Simulation summary

Within DFT (r2SCAN), CaRhAl (Pbcm) is found to have a colour CIELAB (L*) of 78, a colour CIELAB (a*) of 0.00, a colour CIELAB (b*) of 5 and a colour CIELAB (C*) of 5. Within DFT (r2SCAN), Hf₃MoMn₈ (P1, triclinic) is found to have a mean Bader basin volume (Hf) of 15.0 Å³, a mean Bader basin volume (Mo) of 19.5 Å³ and a mean Bader basin volume (Mn) of 14.8 Å³. Within DFT (r2SCAN), Rh₂PtIn₃ (P3̄m1, trigonal) is found to have a unscreened plasma energy of free electrons of 5.07 eV, a least unscreened plasma energy over polarisations of 4.89 eV, a lowest plasmon of 12.72 eV, a plasmonic quality −ε1/ε2 at 633 nm of 0.11, a sunlight absorbed by an opaque piece of 43 % and a daylight through a 10 nm film of 41 %. SrGaB₂O₆ (R3̄, rhombohedral) (+0.5% biaxial strain in the (0001) plane) was studied in PET-OMat-S (machine-learned potential), where its volume equals 11.8 Å³ per atom. SrGa₂Te₂Se₂ (Cccm, orthorhombic) (at 600 K) was studied in r²SCAN+rVV10, where its lattice thermal conductivity equals 0.82 W/(m K), its isotopically pure lattice thermal conductivity equals 0.83 W/(m K), its lattice thermal conductivity in 100 nm grains equals 0.70 W/(m K), its lattice thermal diffusivity equals 0.60 mm²/s, its isochoric heat capacity equals 1.37 MJ/(m³ K) and its heat capacity weighted anharmonic linewidth percent of frequency equals 4.1. Interstitial N in MgHg2CdSe4 (I-42m) was studied in the study of a defect (r²SCAN+rVV10, against HSE06's band edges), where its defect's formation energy in mid-gap, under the growth that favours it equals 3.81 eV and its interstitial's formation energy in mid-gap, from its element equals 2.78 eV. Sc₄AgInGa₂ (R3̄m, rhombohedral) was studied in DFT (r2SCAN), where its elastic constant (C11) equals 149 GPa, its elastic constant (C12) equals 58.1 GPa, its elastic constant (C13) equals 41.0 GPa, its elastic constant (C33) equals 161 GPa, its elastic constant (C44) equals 29.6 GPa and its elastic constant (C14) equals -24.5 GPa. Within DFT-PBEsol, Nb5Mn4Cu (P4/mmm) is found to have a density of states within about 0.2 eV of the Fermi level of 0.484 states/eV per atom. the α-Ga₂O₃(112̄0)–VIr interface was studied in r²SCAN with HSE06 band edges (remark: this method failed its lab check), where its electron barrier equals 0.88 eV and its hole barrier equals 3.75 eV. Within DFT (r2SCAN), YScMg₄Zn₂ (P4̄m2, tetragonal) is found to have a wavelength (dip in reflectance) of 520 nm and a reflectance (dip in reflectance) of 51 %. TiAl(101) deposited on WTe₂(001) was studied in r²SCAN+rVV10, where its work of separation equals 0.967 J/m², its shortest distance across equals 2.68 Å and its contact potential equals -0.279 eV. Within r²SCAN+SOC, BaSrAg2P2 (P-3m1) (remark: The undoped crystal's own electrons and holes change the coefficient by 10 μV/K or more up to 10¹⁹ per cm³ at 600 K and up to 10¹⁹ at 900 K, and the second set's often at heavier doping and lower temperature too. Those values hang on the gap, and on giving electrons and holes the same relaxation time. r2SCAN usually makes a gap too narrow. HSE06 gives these bands a gap of 0.72 eV) is found to have a undoped Seebeck coefficient (a, 300 K) of 331 μV/K, a undoped Seebeck coefficient (a, 600 K) of 180 μV/K, a undoped Seebeck coefficient (a, 900 K) of 128 μV/K, a undoped Seebeck coefficient (c, 300 K) of 596 μV/K, a undoped Seebeck coefficient (c, 600 K) of 313 μV/K and a undoped Seebeck coefficient (c, 900 K) of 196 μV/K. Within DFT (r2SCAN), BiPtSe (P2₁3, cubic) is found to have a mean on site force constant (Bi) of 145 N/m, a mean on site force constant (Pt) of 125 N/m and a mean on site force constant (Se) of 100 N/m. Within r²SCAN+rVV10, C14H14B2N2NiO8S4 (P-1) is found to have an electron mass (at 5° from a) of 6.3 m_e and an electron mass (at 9° from b) of 33 m_e. Within DFT (r2SCAN), Na₃Li₂AtO₆ (C2/m, monoclinic) is found to have a nearest neighbours (At–O) of 2.00 Å, a nearest neighbours (Li–O) of 2.19 Å and a nearest neighbours (Na–O) of 2.32 Å. Fe₂CoPt₉ (P4/mmm, tetragonal) was studied in DFT (r2SCAN), where its volume equals 14.6 Å³ per atom.